DFT results

Calculations on Mn₃HgS₂Te₂ in R3m with HSE06 (remark: not the ground state) yield a magnetic moment per atom of 1.9 Bohr magnetons per atom.